Calculated properties

Sr4As2ClBr in P2/m | r2SCAN | cell volume (8 atoms): 258.6 Å³
AlBSb$_2$ in I$\bar{4}$2d | r2SCAN | cell volume: 798.7 Å³ | number of formula units Z: 8
MoZn4 in Im-3m | HISS (remark: doubtful) | cell volume (Z = 2): 226.7 Å³
LaCuAl$_3$ in Fmm2 | MACE-MPA-0 (machine-learned potential) | cell volume (20 atoms): 395.7 Å³ | volume per atom: 19.79 Å³
orthorhombic GeS$_2$ | revPBE (remark: it relaxed far from the starting structure) | cell volume: 2275 Å³ | number of atoms in the cell: 72 | volume per atom: 31.60 Å³
Pd$_4$Au$_3$In in I4/mmm | r2SCAN | cell volume: 262.7 Å³ | number of formula units Z: 2 | volume per atom: 16.42 Å³
α-HIO$_3$ | r2SCAN+rVV10 | cell volume: 239.0 Å³ | number of atoms in the cell: 20 | volume per atom: 11.95 Å³
MgZn$_4$S$_3$Se$_2$ in Imm2 | r2SCAN | cell volume (20 atoms): 428.3 Å³ | volume per atom: 21.42 Å³
In4Al3As2P5 in R3m | r2SCAN | cell volume (hexagonal axes): 1014 Å³ | number of formula units Z: 3 | volume per atom: 24.15 Å³
Al$_2$AsSb in Pmn2$_1$ | PET-OMat-S (machine-learned potential) | cell volume: 213.4 Å³ | number of atoms in the cell: 8 | volume per atom: 26.68 Å³
Fe$_7$Co$_4$Ni$_3$ in Pm | PBEsol | cell volume: 151.3 Å³ | number of formula units Z: 1
MnSeO$_4$ in Cmcm | r2SCAN | cell volume (Z = 4): 315.3 Å³ | volume per atom: 13.14 Å³
V2O5 in Cmmm | PBE | cell volume (Z = 2): 163.2 Å³
MgHgZnSe$_3$ in P3m1 | SCAN | cell volume (6 atoms): 155.1 Å³ | volume per atom: 25.85 Å³
Ba$_2$Au$_5$Ga in I4mm | r2SCAN | cell volume (16 atoms): 433.1 Å³
Pt$_2$In$_3$ in P$\bar{3}$m1 | r2SCAN | cell volume: 100.5 Å³ | number of formula units Z: 1 | volume per atom: 20.11 Å³
TaTiNbAu in P4mm | PET-OMat-S (machine-learned potential) | cell volume: 70.86 Å³ | number of atoms in the cell: 4 | volume per atom: 17.71 Å³
TaTi2C3 in P-3m1 | SevenNet-0 (machine-learned potential) | cell volume (Z = 1): 63.36 Å³ | volume per atom: 10.56 Å³
Zr$_3$N in P6$_3$22 | BEEF-vdW | cell volume: 146.9 Å³ | number of formula units Z: 2
Y$_3$Mn$_4$Ge$_4$ in Immm | r2SCAN | cell volume (22 atoms): 416.7 Å³
CsVF4 in P2/c | r2SCAN+U | cell volume (Z = 4): 397.2 Å³ | volume per atom: 16.55 Å³
YGaSc4Al4N10 in C2 | r2SCAN | cell volume: 414.1 Å³ | number of formula units Z: 2
ScGa$_5$N$_6$ in Cm | PBEsol | cell volume: 284.0 Å³ | number of formula units Z: 2 | volume per atom: 11.83 Å³
W2MoSe2S4 in P3m1 | r2SCAN+rVV10 | cell volume (Z = 1): 175.4 Å³